DFT results

PbTeF6 (space group P21/c) | r2SCAN meta-GGA | principal EFG component Vzz at the Pb site -14.8 ×10²¹ V/m² | electric field gradient asymmetry η at the lead nucleus 0.77 | principal EFG component Vzz at the Te site -37.3 ×10²¹ V/m² | electric field gradient asymmetry η at the tellurium nucleus 0.06
Zr3Co3Si (space group C2/m) | r2SCAN meta-GGA | principal EFG component Vzz at the Si site 2.63 ×10²¹ V/m² | electric field gradient asymmetry η at the silicon nucleus 0.32
Na3Sc3TiS8 (space group R-3m) | r2SCAN meta-GGA | principal EFG component Vzz at the Na site -0.39 ×10²¹ V/m² | electric field gradient asymmetry η at the sodium nucleus 0.09 | magnitude of the Na quadrupole coupling constant 0.979 MHz | highest nuclear quadrupole resonance frequency of sodium 0.490 MHz | principal EFG component Vzz at the Sc site 0.44 ×10²¹ V/m² | electric field gradient asymmetry η at the scandium nucleus 0.52
PdGeTeO6 (space group P-31c) | r2SCAN meta-GGA | principal EFG component Vzz at the O site -12.3 ×10²¹ V/m² | electric field gradient asymmetry η at the oxygen nucleus 0.56 | magnitude of the O quadrupole coupling constant 7.60 MHz | highest nuclear quadrupole resonance frequency of oxygen 2.16 MHz
MnSnRuO₆ (space group P4₂nm) | r2SCAN+U | principal EFG component Vzz at the Ru site 15.2 ×10²¹ V/m² | electric field gradient asymmetry η at the ruthenium nucleus 0.00 | magnitude of the Ru quadrupole coupling constant 170 MHz | highest nuclear quadrupole resonance frequency of ruthenium 50.9 MHz
YRu₂Zn₂B (space group P4/mmm) | r2SCAN meta-GGA | principal EFG component Vzz at the Zn site -1.07 ×10²¹ V/m² | electric field gradient asymmetry η at the zinc nucleus 0.00 | magnitude of the Zn quadrupole coupling constant 3.16 MHz | highest nuclear quadrupole resonance frequency of zinc 0.948 MHz | principal EFG component Vzz at the B site 1.54 ×10²¹ V/m² | electric field gradient asymmetry η at the boron nucleus 0.00
Na₄Ra₃Sb₄ (space group Immm) | r2SCAN+rVV10 | principal EFG component Vzz at the Na site -0.30 ×10²¹ V/m² | electric field gradient asymmetry η at the sodium nucleus 0.80 | magnitude of the Na quadrupole coupling constant 0.745 MHz | highest nuclear quadrupole resonance frequency of sodium 0.411 MHz
Mg₂NbCo₅B₂ (space group P4/mbm) | r2SCAN meta-GGA | principal EFG component Vzz at the Mg site 0.27 ×10²¹ V/m² | electric field gradient asymmetry η at the magnesium nucleus 0.32 | magnitude of the Mg quadrupole coupling constant 1.31 MHz | highest nuclear quadrupole resonance frequency of magnesium 0.384 MHz | principal EFG component Vzz at the Nb site -3.20 ×10²¹ V/m² | electric field gradient asymmetry η at the niobium nucleus 0.07
RbBa₂PtO₄ (space group I4/mmm) | r2SCAN meta-GGA | principal EFG component Vzz at the Rb site 13.7 ×10²¹ V/m² | electric field gradient asymmetry η at the rubidium nucleus 0.00 | magnitude of the Rb quadrupole coupling constant 44.3 MHz | highest nuclear quadrupole resonance frequency of rubidium 22.1 MHz | principal EFG component Vzz at the Ba site 4.68 ×10²¹ V/m² | electric field gradient asymmetry η at the barium nucleus 0.00
RaHgAs₂O₇ (space group P1̄) | r2SCAN meta-GGA | principal EFG component Vzz at the Ra site 16.7 ×10²¹ V/m² | electric field gradient asymmetry η at the radium nucleus 0.87
CsKNaAs (space group P3̄m1) | r2SCAN+rVV10 | principal EFG component Vzz at the As site 0.31 ×10²¹ V/m² | electric field gradient asymmetry η at the arsenic nucleus 0.00 | magnitude of the As quadrupole coupling constant 2.35 MHz | highest nuclear quadrupole resonance frequency of arsenic 1.17 MHz
CuNiPtS₄ (space group Imma) | r2SCAN meta-GGA | principal EFG component Vzz at the Cu site 0.27 ×10²¹ V/m² | electric field gradient asymmetry η at the copper nucleus 0.75 | magnitude of the Cu quadrupole coupling constant 1.43 MHz | highest nuclear quadrupole resonance frequency of copper 0.780 MHz | principal EFG component Vzz at the Ni site -2.02 ×10²¹ V/m² | electric field gradient asymmetry η at the nickel nucleus 0.22
LaAg₃P₂S₈ (space group C2/c) | r2SCAN meta-GGA | principal EFG component Vzz at the La site 6.61 ×10²¹ V/m² | electric field gradient asymmetry η at the lanthanum nucleus 0.35 | magnitude of the La quadrupole coupling constant 32.9 MHz | highest nuclear quadrupole resonance frequency of lanthanum 6.97 MHz | principal EFG component Vzz at the P site 1.39 ×10²¹ V/m² | electric field gradient asymmetry η at the phosphorus nucleus 0.22
Nb12RhAu3 (space group Pmmm) | r2SCAN meta-GGA | principal EFG component Vzz at the Rh site -0.36 ×10²¹ V/m² | electric field gradient asymmetry η at the rhodium nucleus 0.04
TaPd₆Cu₅ (space group Cmmm) | r2SCAN meta-GGA | principal EFG component Vzz at the Ta site -4.81 ×10²¹ V/m² | electric field gradient asymmetry η at the tantalum nucleus 0.74 | magnitude of the Ta quadrupole coupling constant 368 MHz | highest nuclear quadrupole resonance frequency of tantalum 74.3 MHz
BaSrPdGa (space group R3m) | r2SCAN+rVV10 | principal EFG component Vzz at the Ga site 7.21 ×10²¹ V/m² | electric field gradient asymmetry η at the gallium nucleus 0.00 | magnitude of the Ga quadrupole coupling constant 29.8 MHz | highest nuclear quadrupole resonance frequency of gallium 14.9 MHz
ScCo₄Sn₆ (space group I4̄2m) | r2SCAN meta-GGA | principal EFG component Vzz at the Sc site 2.25 ×10²¹ V/m² | electric field gradient asymmetry η at the scandium nucleus 0.00 | magnitude of the Sc quadrupole coupling constant 12.0 MHz | highest nuclear quadrupole resonance frequency of scandium 2.56 MHz | principal EFG component Vzz at the Co site -1.76 ×10²¹ V/m² | electric field gradient asymmetry η at the cobalt nucleus 0.10
YScIn₂ (space group P4/mmm) | r2SCAN meta-GGA | principal EFG component Vzz at the Y site 0.37 ×10²¹ V/m² | electric field gradient asymmetry η at the yttrium nucleus 0.00 | principal EFG component Vzz at the Sc site 1.34 ×10²¹ V/m² | electric field gradient asymmetry η at the scandium nucleus 0.00 | magnitude of the Sc quadrupole coupling constant 7.11 MHz | highest nuclear quadrupole resonance frequency of scandium 1.52 MHz
TlVCl₂F (space group P4/mmm) | r2SCAN+U | principal EFG component Vzz at the Tl site -1.53 ×10²¹ V/m² | electric field gradient asymmetry η at the thallium nucleus 0.00 | principal EFG component Vzz at the V site -6.04 ×10²¹ V/m² | electric field gradient asymmetry η at the vanadium nucleus 0.00 | magnitude of the V quadrupole coupling constant 7.60 MHz | highest nuclear quadrupole resonance frequency of vanadium 1.63 MHz
Tl2PbBr4 (space group Pbam) | r2SCAN+rVV10 | principal EFG component Vzz at the Tl site 6.43 ×10²¹ V/m² | electric field gradient asymmetry η at the thallium nucleus 0.57 | principal EFG component Vzz at the Pb site 8.20 ×10²¹ V/m² | electric field gradient asymmetry η at the lead nucleus 0.96
La₃P₂ (space group R3̄m) | r2SCAN+rVV10 | principal EFG component Vzz at the P site 0.41 ×10²¹ V/m² | electric field gradient asymmetry η at the phosphorus nucleus 0.00
TlAg(SO₄)₂ (space group C2/m) | r2SCAN meta-GGA | principal EFG component Vzz at the Tl site -2.31 ×10²¹ V/m² | electric field gradient asymmetry η at the thallium nucleus 0.10 | principal EFG component Vzz at the Ag site -4.81 ×10²¹ V/m² | electric field gradient asymmetry η at the silver nucleus 0.55 | principal EFG component Vzz at the S site -2.81 ×10²¹ V/m² | electric field gradient asymmetry η at the sulfur nucleus 0.04
Rb₂CaP₂O₆ (space group R3̄m) | r2SCAN meta-GGA | principal EFG component Vzz at the Rb site 4.71 ×10²¹ V/m² | electric field gradient asymmetry η at the rubidium nucleus 0.00 | magnitude of the Rb quadrupole coupling constant 15.2 MHz | highest nuclear quadrupole resonance frequency of rubidium 7.60 MHz | principal EFG component Vzz at the Ca site 1.10 ×10²¹ V/m² | electric field gradient asymmetry η at the calcium nucleus 0.00
RbFeRu₂O₈ (space group C2/m) | r2SCAN+U | principal EFG component Vzz at the Rb site -6.04 ×10²¹ V/m² | electric field gradient asymmetry η at the rubidium nucleus 0.11 | magnitude of the Rb quadrupole coupling constant 19.5 MHz | highest nuclear quadrupole resonance frequency of rubidium 9.78 MHz | principal EFG component Vzz at the Fe site -2.53 ×10²¹ V/m² | electric field gradient asymmetry η at the iron nucleus 1